DFT results

1. Ag<sub>2</sub>GaGeS<sub>4</sub> [I-4, No. 82]: HSE06 maximum absolute local magnetic moment on Ge (atomic-sphere integration) 0.16 μB, maximum absolute local magnetic moment on S (atomic-sphere integration) 0.12 μB
2. NbRuIrCu [Pmmm, No. 47]: HSE06 lowest ω<sub>opt</sub>(Γ) (< 0 if imaginary) 119.7 cm-1
3. Ba2HoCu4O8 [Cmmm]: HSE06 (remark: 4f levels left out) calculated energy band gap 0.00 eV
4. CaYZnAl [F-43m]: r2SCAN B<sub>0</sub> 52 GPa
5. SrCu<sub>4</sub>Zn<sub>8</sub> [I4/mmm, No. 139]: r2SCAN Sr 4d partial density of states at the Fermi level per eV per Sr atom 1.10, Cu 3d partial density of states at the Fermi level per eV per Cu atom 0.12, Zn 3d partial density of states at the Fermi level per eV per Zn atom 0.008
6. RbIn<sub>2</sub>TiCl<sub>6</sub> [R3, No. 146], (0001) biaxial strain, ε = +1.5%: AM05 total magnetic moment per atom 0.10 μB per atom
7. CuSeO3 [Pbca]: r2SCAN E_above_hull 0.0 meV per atom, crystal binding energy relative to isolated atoms 3.78 eV/atom, ρ 4.93 g cm⁻³
8. Sn<sub>2</sub>HfF<sub>8</sub> [C2/m, No. 12], (001) biaxial strain, ε = -0.75%: rev-vdW-DF2 longest Hf–neighbour distance in the first coordination sphere 2.010 angstrom, out-of-plane strain ε<sub>⊥</sub> for the (001) orientation 1.169 %
9. c-BN(110) covered by Re: r2SCAN with HSE06 band edges (remark: this method failed its lab check) E<sub>c</sub> − E<sub>F</sub> at the interface 3.08 eV, E<sub>F</sub> − E<sub>v</sub> at the interface 2.70 eV
10. CrPtZn2 [Fm-3m]: r2SCAN Re ε<sub>r</sub> at 633 nm wavelength -2.2, ε″(633 nm) 19
11. Zr<sub>3</sub>NbAl<sub>2</sub>C<sub>2</sub> [P3m1, No. 156]: PET-OMat-S (machine-learned potential) B<sub>0</sub> 129 GPa
12. CaAg<sub>2</sub>CuF<sub>6</sub> [P2<sub>1</sub>/c, No. 14]: r2SCAN total magnetic moment per atom 0.10 μB per atom
13. KYbBr<sub>3</sub> [Cm, No. 8]: r2SCAN+rVV10 electron mass 23° off the [101] direction 0.40 m0, electron mass transverse to that direction 0.39 m0
14. MgFe<sub>2</sub>O<sub>4</sub> [C2/m, No. 12]: HSE06 calculated smallest valence-to-conduction band separation at the same k-point 3.61 eV
15. Fe2Co [I4/mmm]: r2SCAN+SOC orbital moment μ<sub>L</sub> of Co for spins parallel to the a axis 0.062 μB
16. Ca<sub>2</sub>Ni<sub>3</sub>AlP<sub>4</sub> [P-4m2, No. 115]: r2SCAN heat of formation -0.85 eV/atom
17. Ca<sub>3</sub>Au<sub>8</sub>Sn<sub>3</sub> [C2/m, No. 12]: r2SCAN 5d orbital population per Au atom (occupied states) 9.7, band center ε_5d − E<sub>F</sub> of occupied Au states -4.73 eV, 5s orbital population per Sn atom (occupied states) 1.6, band center ε_5s − E<sub>F</sub> of occupied Sn states -7.66 eV, 5p orbital population per Sn atom (occupied states) 3.2, band center ε_5p − E<sub>F</sub> of occupied Sn states -3.36 eV
18. ordered Hf<sub>0.5</sub>Zr<sub>0.5</sub>O<sub>2</sub> [Pc, No. 7], Si-Ta pair (Si<sub>Hf</sub>–Ta<sub>Hf</sub>), chemically ordered alloy: HSE06 (remark: some electrons of Si_Hf–Ta_Hf(-2) may be the host's own; some electrons of Si_Hf–Ta_Hf(-4) may be the host's own; Si_Hf–Ta_Hf(-4) may not be converged) transition level (2−/4−) above E<sub>v</sub> 5.33 eV, transition level (2−/4−) below E<sub>c</sub> 0.26 eV
19. Y<sub>4</sub>As<sub>3</sub> (0001) surface [R-3m, No. 166]: r2SCAN electron work function 3.93 eV
20. Y2Ir3Zn [R-3m]: PBEsol electronic density of states near the Fermi level (within about 0.4 eV) 0.733 states/eV per atom
21. Sc<sub>3</sub>Ti<sub>3</sub>N<sub>5</sub> (101) surface [C2/m, No. 12]: r2SCAN electron work function 2.86 eV
22. ordered GeSe<sub>0.25</sub>S<sub>0.75</sub> [P-1, No. 2]: r2SCAN+rVV10 4s orbital population per Ge atom (occupied states) 1.8, DOS-weighted average of E − E<sub>VBM</sub> over occupied Ge 4s states -6.83 eV, 4p orbital population per Ge atom (occupied states) 2.0, 4p orbital population per Se atom (occupied states) 4.3, DOS-weighted average of E − E<sub>VBM</sub> over occupied Se 4p states -3.17 eV, 3p orbital population per S atom (occupied states) 4.4
23. In<sub>3</sub>GaP<sub>3</sub>As [Amm2, No. 38], biaxially strained by +3% in the (001) plane, cell otherwise fixed: PBEsol (remark: without LO-TO splitting) ω<sub>max</sub>(Γ) 306 cm-1
24. Ca<sub>2</sub>CN<sub>2</sub>I<sub>2</sub> [C2/m, No. 12]: vdW-DF-C09 harmonic average of the effective mass of holes over crystal directions 0.788 m0, isotropic shear modulus μ (Hill approximation) 10.82 GPa, VRH Young's modulus 28.37 GPa, isotropic Poisson ratio (VRH) 0.311, isotropic aggregate V<sub>P</sub> 3.297 km s⁻¹